* CsTbSiS$_4$ (space group P2$_1$2$_1$2$_1$, no. 19): r²SCAN+rVV10 K$_0$ 28 GPa
* Sr3FeMoO7 (space group I4mm): r²SCAN+U K$_0$ 129 GPa